DFT results

monoclinic Sb$_3$Se$_4$ [C2/m, monoclinic] was studied in optB86b-vdW, where its net magnetization equals 0.00 μB per atom. Within DFT-r2SCAN, a random alloy of (W$_x$Fe$_{1-x}$)$_2$B (x = 0.75) [I4/mcm, tetragonal] (remark: The cell didn't keep the structure that is given, since the atoms of one kind of site moved 0.16 Å together, so its values are those of a distorted form) is found to have a site-averaged size of the atomic-sphere spin moment on iron of 2.48 μB. Within DD-RSH-CAM, the point defect Nb$_{\mathrm{Ti}}$ in orthorhombic La$_2$TiO$_5$ [Pnma, orthorhombic] is found to have a (+/0) CTL above the VBM of 4.94 eV, a (+/0) CTL below the CBM of 1.83 eV and a (0/-) CTL above the VBM of 5.71 eV. CsSbO(OH)4 [P-1] was studied in DFT-r2SCAN, where its average Bader volume per Cs atom equals 35.2 Å^3, its average Bader volume per Sb atom equals 9.0 Å^3, its average Bader volume per O atom equals 16.7 Å^3 and its average Bader volume per H atom equals 2.0 Å^3. NiAs-type RhBi [P63/mmc] was studied in DFT-r2SCAN, where its perceptual lightness L* equals 76, its CIELAB a* (+ red, − green) equals 4, its CIELAB yellow-blue coordinate b* equals 9 and its metric chroma C*$_{ab}$ equals 10. Within HSE06+D3, trigonal In$_5$Ga$_3$Te$_4$Se$_4$ [P3m1, trigonal] (under 2 GPa pressure) is found to have a theoretical energy band gap of 0.67 eV. Dy3ONS2 [C2/m] was studied in DFT-r2SCAN, where its ΔH$_f$ equals -2.72 eV atom⁻¹. Within DFT-r2SCAN, the (001) surface of orthorhombic Ba$_3$Al$_2$N$_4$ [Pnna, orthorhombic] (top layer 3 Ba, then 2 N, from the bulk band edges) (remark: The ionisation energy lies outside the usual range, so it may be wrong) is found to have an E$_{vac}$ − E$_{CBM}$ of -0.57 eV. monoclinic Bi$_2$O$_3$ (bismuth oxide) [Pm, monoclinic] was studied in r2SCAN shifted to the HSE06 gap, where its index of refraction at 28° to the a-axis for a wavelength of 589 nm equals 2.37, its n$_b$(589 nm) equals 2.56 and its index of refraction at 589 nm for light polarized 22° from the c-axis equals 2.58. In experiments on Bi2O3 (α (bismite), P21/c), the refractive index is 2.42 (at 589 nm). Within DFT-r2SCAN, tetragonal Cu$_7$Ag [P4/mmm, tetragonal] is found to have a ρ$_a$(300 K) of 2.1 uOhm cm and an electrical resistivity along the c axis at 300 K of 2.3 uOhm cm. tetragonal Hf$_3$ZrRh$_2$ [P4mm, tetragonal] was studied in DFT-r2SCAN, where its interband ε$_2$ at 3 eV equals 16 and its interband ε$_2$ at 5 eV equals 9.1. Within DFT-r2SCAN, orthorhombic CaCo$_2$RhSi$_2$ [Imma, orthorhombic] is found to have a Co NQCC (absolute value) of 22.6 MHz, a highest zero-field quadrupole resonance frequency of the Co nuclei of 4.34 MHz, an EFG V$_{zz}$ (Rh) of 4.56 ×10²¹ V/m², an asymmetry parameter of the electric field gradient at Rh of 0.91, an EFG V$_{zz}$ (Si) of -3.17 ×10²¹ V/m² and an asymmetry parameter of the electric field gradient at Si of 0.74. Within DFT-r2SCAN, monoclinic K$_3$VO$_2$(SO$_4$)$_2$ [P2$_1$, monoclinic] (remark: signs depend on the cell's orientation) is found to have a piezoelectric coefficient d$_{14}$ of -7.6 pC/N, a piezoelectric coefficient d$_{16}$ of -9.4 pC/N, a piezoelectric coefficient d$_{21}$ of 0.3 pC/N, a piezoelectric coefficient d$_{22}$ of -3.5 pC/N, a piezoelectric coefficient d$_{23}$ of -0.7 pC/N and a piezoelectric coefficient d$_{25}$ of 1.8 pC/N. Na4P3 [Cmcm] was studied in DFT-r2SCAN, where its Na RMS displacement per axis at 298 K equals 0.155 Å and its P RMS displacement per axis at 298 K equals 0.116 Å. hexagonal KCuSe [P6$_3$/mmc, hexagonal] was studied in DFT-r2SCAN, where its K RMS displacement per axis at 298 K equals 0.130 Å, its Cu RMS displacement per axis at 298 K equals 0.115 Å and its Se RMS displacement per axis at 298 K equals 0.109 Å. Within DFT-r2SCAN, tetragonal Be$_3$P$_2$ (beryllium phosphide) [P4$_2$/nmc, tetragonal] is found to have a cell volume per atom of 13.2 Å³ per atom. Within DFT-r2SCAN, orthorhombic CaLaPd$_2$In$_4$ [Amm2, orthorhombic] is found to have an EFG V$_{zz}$ (Ca) of 2.35 ×10²¹ V/m², an asymmetry parameter of the electric field gradient at Ca of 0.83, a Ca NQCC (absolute value) of 2.32 MHz, a highest zero-field quadrupole resonance frequency of the Ca nuclei of 0.460 MHz, an EFG V$_{zz}$ (La) of 8.14 ×10²¹ V/m² and an asymmetry parameter of the electric field gradient at La of 0.16. orthorhombic ScAu [Pnma, orthorhombic] was studied in DFT-r2SCAN, where its reflection dip wavelength λ$_{dip}$ equals 460 nm and its reflectance at the dip equals 40 %. Within DFT-r2SCAN, the (100) surface of monoclinic La$_2$Ni$_2$Ga [C2/c, monoclinic] (13.6 Å thin film) is found to have a surface energy σ of 0.87 J m-2. orthorhombic Li$_5$AlTe$_4$ [Pmmn, orthorhombic] was studied in optB86b-vdW, where its ΔH$_f$ equals -0.89 eV atom⁻¹. tetragonal YScAu$_2$Cd$_2$ [P4/mmm, tetragonal] (ε$_{biax}$ = -1.5% in the (110) plane) was studied in DFT-PBEsol, where its cell volume per atom equals 19.9 Å³ per atom. triclinic CuAuF$_5$ [P$\bar{1}$, triclinic] (at a temperature of 300 K) was studied in DFT-r2SCAN, where its lattice thermal conductivity along the a axis within a single 100 nm grain equals 2.0 W/m-K, its phonon thermal conductivity in the b direction inside one 100 nm grain equals 1.7 W/m-K and its c-axis κ$_{ph}$ within one 100 nm crystallite equals 1.9 W/m-K. Within DFT-r2SCAN, triclinic InGaAl2AsPSb2 [P1, triclinic] is found to have a ΔH$_f$ of -0.34 eV atom⁻¹. Within MACE-MPA-0 (machine-learned potential), ScAg2O4 [I41/a] is found to have an elastic tensor component C$_{44}$ of 39.63 GPa, a Poisson's ratio (Voigt–Reuss–Hill average) of 0.344, a longitudinal sound speed in the polycrystalline material of 5.654 km s⁻¹, an isotropic aggregate V$_S$ of 2.756 km s⁻¹ and a Debye characteristic temperature from elastic data of 405.1 K.